First-principles data

Within r²SCAN, CoNiSi₄ (space group R-3m) is found to have a root-mean-square displacement of Co along one axis at 0 K of 0.036 Å, a root-mean-square displacement of Ni along one axis at 0 K of 0.038 Å and a root-mean-square displacement of Si along one axis at 0 K of 0.045 Å.
Within r²SCAN, NiSi₃P₄ (space group I-42m) is found to have a root-mean-square displacement of Ni along one axis at 0 K of 0.041 Å, a root-mean-square displacement of Si along one axis at 0 K of 0.048 Å and a root-mean-square displacement of P along one axis at 0 K of 0.046 Å.